Bi2NiS5 (space group No. 2); r2SCAN+rVV10; unit cell volume: 377.8 Å³; number of atoms in the cell: 16; volume per atom: 23.61 Å³
Ge5RuO12 (space group No. 65); DFT-r2SCAN; volume of the conventional unit cell (Z = 2): 343.4 Å³